Simulation summary

r2SCAN+rVV10 run on amorphous Zr-Nb-Hf-O (cation ratio Zr:Nb:Hf = 62:24:14) (remark: a learned potential made the glass) finished: harmonic lattice specific heat C_V at 500 K = 0.504 J g⁻¹ K⁻¹, harmonic lattice specific heat C_V at 600 K = 0.521 J g⁻¹ K⁻¹
r2SCAN meta-GGA run on LaRuSn3 in I4mm finished: La-site V_zz = 0.43 ×10²¹ V/m², η_Q(La) = 0.00, modulus of the lanthanum nuclear quadrupole coupling e²Qq/h = 2.15 MHz, position of the highest-frequency peak in the lanthanum NQR spectrum = 0.460 MHz, Ru-site V_zz = -1.14 ×10²¹ V/m², η_Q(Ru) = 0.00